DFT results

With r2SCAN, we obtain for intermetallic ScPd$_{5}$Al (space group P4/mmm) an average volume of scandium atoms by Bader partitioning of 10.0 Å3, an average volume of palladium atoms by Bader partitioning of 19.2 Å3 and an average volume of aluminum atoms by Bader partitioning of 5.6 Å3.
Calculations on intermetallic MoIr$_{2}$Al$_{8}$ (space group Immm) with r2SCAN yield an average volume of molybdenum atoms by Bader partitioning of 26.7 Å3, an average volume of iridium atoms by Bader partitioning of 37.4 Å3 and an average volume of aluminum atoms by Bader partitioning of 8.0 Å3.
Calculations on ZnBeSi2N4 (space group I-4) with r2SCAN yield an average volume of zinc atoms by Bader partitioning of 9.6 Å3, an average volume of beryllium atoms by Bader partitioning of 1.7 Å3, an average volume of silicon atoms by Bader partitioning of 3.2 Å3 and an average volume of nitrogen atoms by Bader partitioning of 14.1 Å3.
Calculations on MgVF4 (space group Cmmm) with r2SCAN+U yield an average volume of magnesium atoms by Bader partitioning of 4.5 Å3, an average volume of vanadium atoms by Bader partitioning of 10.2 Å3 and an average volume of fluorine atoms by Bader partitioning of 13.8 Å3.